First-principles data

| formula | theory | unit cell volume (Z = 2) [Å³] |
|---|---|---|
| hexagonal boron nitride | LDA | 35.01 |